Simulation summary

## RhPt₂Cu in No. 139
DFT-r2SCAN results
resistivity times mean free path along worst axis: 14.9 ×10⁻¹⁶ Ω m²
spin polarisation of current: 9 %

## TaNiVS₄ in No. 74
DFT-r2SCAN results
resistivity times mean free path along worst axis: 62.7 ×10⁻¹⁶ Ω m²
spin polarisation of current: 1 %